DFT results

When W5NbRh2 in P-4m2 is calculated with PET-OMAD-S (machine-learned potential), the compression modulus is 276 GPa.
When HfTi2Sb in P42/mmc is calculated with DFT (PBEsol), the compression modulus is 125 GPa.